Simulation summary

At the r²SCAN+rVV10 level, C16H20Co3N14O12 [P-1] shows a saturation magnetization of 0.17 T.
At the r²SCAN+rVV10 level, Br12 La7 Rh1 [#148] shows a saturation magnetization of 0.020 T and a spin polarization at EF of -43 %.
According to r2SCAN, Co2 Cu1 Y4 [#8] has a saturation magnetization of 0.048 T and a spin polarization at EF of -1 %.
According to r2SCAN, Al1 Ca4 Ga1 [#216] has a saturation magnetization of 0.062 T and a spin polarization at EF of -63 %.